MgBeZn2O4 [P3m1]
functional: DFT (r2SCAN)
unit-cell volume (Z = 1): 84.96 Å³

rhombohedral LaAuCu2 [#160]
functional: MACE-MPA-0 (machine-learned potential)
unit-cell volume (hexagonal axes, Z = 3): 248.5 Å³

tetragonal Zn2SnSiAs4 [#82]
functional: DFT (r2SCAN)
unit-cell volume: 373.1 Å³
number of formula units Z: 2
volume per atom: 23.32 Å³

rhombohedral CoCdZn4O6 [#146]
functional: WC
unit-cell volume (hexagonal axes): 441.4 Å³
number of formula units Z: 3

monoclinic FeNiB2 [#11]
functional: PET-MAD-S 1.6 (machine-learned potential)
unit-cell volume (8 atoms): 62.06 Å³
volume per atom: 7.758 Å³

cubic Co2FeSi [#225]
functional: hybrid DFT (HSE06)
unit-cell volume (16 atoms): 177.1 Å³

tetragonal europium orthovanadate [#141]
functional: vdW-DF3-opt2
unit-cell volume: 337.2 Å³
number of formula units Z: 4

orthorhombic SrNbO2 [#71]
functional: DFT (r2SCAN)
unit-cell volume: 239.4 Å³
number of formula units Z: 4

orthorhombic silver thiophosphate (Ag3PS4) [#31]
functional: DFT (PBEsol)
unit-cell volume: 329.9 Å³
number of formula units Z: 2

orthorhombic NiPt4Ga2 [#72]
functional: DFT (r2SCAN)
unit-cell volume (Z = 4): 406.6 Å³

tetragonal terbium tetraboride (TbB4) [#127]
functional: LAK
unit-cell volume (Z = 4): 205.6 Å³

tetragonal Hf3ZrCN3 [#123]
functional: DFT (PBEsol)
unit-cell volume: 93.88 Å³
number of formula units Z: 1
volume per atom: 11.73 Å³